- V3W on amorphous HfO2: r2SCAN with HSE06 band edges (remark: a learned potential made the glass; doubtful) p-SBH 4.17 eV
- film of CoZr on HfO2: r2SCAN with HSE06 band edges (remark: a learned potential made the glass; doubtful) p-SBH 4.421 eV
- film of MoOs on Al2O3: r2SCAN with HSE06 band edges (remark: a learned potential made the glass; doubtful) p-SBH 4.18 eV
- Ca0.7Sc0.3O1.15/4H-SiC gate stack: r2SCAN with hybrid band edges (remark: a learned potential made the glass) valence band offset (barrier for holes) 2.862 eV
- film of crystalline V3Pt on Al2O3, interfacial oxygen 2 nm⁻²: r2SCAN with HSE06 band edges (remark: a learned potential made the glass; doubtful) p-SBH 4.374 eV
- Al2Zr2O7/4H-SiC gate stack: r2SCAN with hybrid band edges (remark: a learned potential made the glass) valence band offset (barrier for holes) 2.51 eV